| formula | space group | functional | result |
|---|---|---|---|
| cubic CaTiO3 | Pm-3m | optB88-vdW | conventional cell volume (Z = 1) 57.96 Å³ |
| monoclinic Zn8S2Se3Te3 | #6 | CHGNet 0.3.0+D3(BJ) (machine-learned potential) | conventional cell volume 379.8 Å³; number of formula units Z 1 |